Calculated properties

Ga3PSe3 [#31] / r²SCAN shifted to the HSE06 gap / refractive index at 589 nm (along a) 2.94 / refractive index at 589 nm (along b) 2.95 / refractive index at 589 nm (along c) 2.98
MoMgNa2O4 [#10] / r²SCAN+U shifted to the HSE06 gap / refractive index at 589 nm (at 47° from a) 1.79 / refractive index at 589 nm (at 29° from c) 1.97 / refractive index at 589 nm (along b) 2.02
Cu2Mn3Ti(PO4)6 [P1] / r²SCAN+U shifted to the HSE06 gap / refractive index at 589 nm (nearly perpendicular to the ab plane) 1.97 / refractive index at 589 nm (at 42° from b) 2.06 / refractive index at 589 nm (at 15° from a) 2.10
Cs3GeSe3 [C2/c] / r²SCAN+rVV10 shifted to the HSE06 gap / refractive index at 589 nm (along b) 2.26 / refractive index at 589 nm (at 18° from c) 2.28 / refractive index at 589 nm (at 11° from a) 2.36
Gd4N2S3 [#12] / r²SCAN shifted to the HSE06 gap / refractive index at 589 nm (at 53° from c) 2.58 / refractive index at 589 nm (at 14° from a) 2.61 / refractive index at 589 nm (along b) 2.63
Li2U3O20P4 [#2] / r²SCAN shifted to the HSE06 gap / refractive index at 589 nm (at 20° from c) 1.67 / refractive index at 589 nm (at 15° from b) 1.74 / refractive index at 589 nm (at 46° from a) 1.76
troilite (FeS) [P-62c] / r²SCAN shifted to the HSE06 gap / refractive index at 589 nm (across c) 4.23 / refractive index at 589 nm (along c) 4.08
RbK2AgO [P4/mmm] / r²SCAN+rVV10 shifted to the HSE06 gap / refractive index at 589 nm (across c) 2.31 / refractive index at 589 nm (along c) 2.34
C2H8AsNO3 [P21] / r²SCAN+rVV10 shifted to the HSE06 gap / refractive index at 589 nm (along b) 1.67 / refractive index at 589 nm (nearly perpendicular to the ab plane) 1.68 / refractive index at 589 nm (at 5° from a) 1.70
InB3NP3 [Pm] / SOGGA (remark: doubtful) / refractive index at 589 nm 3.410 / extinction coefficient at 589 nm 1.589
Li2AmSiO4 [I-42m] / r²SCAN shifted to the HSE06 gap / refractive index at 589 nm (across c) 2.02 / refractive index at 589 nm (along c) 2.00
Ba2SnIr3O12 [C2] / r²SCAN shifted to the HSE06 gap / refractive index at 589 nm (along b) 2.33 / refractive index at 589 nm (at 58° from c) 2.44 / refractive index at 589 nm (at 22° from a) 2.09